Computed values

- ScZn2Sn2 [Cmcm]: r2SCAN occupation n_3d per Sc atom 2.1, DOS-weighted average of E − E_F over occupied Sc 3d states -1.96 eV, occupation n_3d per Zn atom 10, DOS-weighted average of E − E_F over occupied Zn 3d states -7.99 eV, occupation n_5s per Sn atom 1.5, DOS-weighted average of E − E_F over occupied Sn 5s states -7.57 eV
- Bi2S2ICl [Pmm2]: r²SCAN + spin-orbit coupling spin splitting ΔE_VB 220 meV, spin-splitting energy ΔE (CB) 270 meV
- α-quartz GeO2 [P3121, no. 152], (V_Ge–V_O) defect complex: r2SCAN (remark: v_Ge–v_O can rearrange into a lower defect) metastable (2−/−) double acceptor level above the valence band 2.72 eV
- Al4 Cu1 Gd1 Ge2 [R-3m, no. 166]: PBEsol lowest optical phonon frequency at Γ (imaginary shown as negative) 69.34 cm⁻¹
- K3 Rb3 S2 Se3 Te1 [R3, no. 146], -1.5% uniaxial strain along [1-100]: r2SCAN E_strain 0.566 meV per atom, uniaxial tensile stress (negative in compression) -0.319 GPa
- Al1 Si5 Sr4 Zn2 [P-6m2, no. 187]: r2SCAN ratio of absorption cross-section to particle volume for a small sphere suspended in water at wavelengths of 400 to 700 nm 13 μm²/μm³, ratio of absorption cross-section to particle volume for a small sphere suspended in water at wavelengths of 700 to 1350 nm 8.7 μm²/μm³
- Cu6 Nb1 Te8 V1 [P-42m, no. 111], N_Te defect, site 4n at 0.25 0.25 0.37: r²SCAN+rVV10 with HSE06 band edges number of unpaired electrons (q = 0) 1, number of unpaired electrons (q = -1) 0.00
- RbDyS2 [R-3m], Fe incorporated on the Dy sublattice, optimal growth conditions for forming the defect: r²SCAN+rVV10 with HSE06 band edges formation energy for E_F in the middle of the band gap 1.61 eV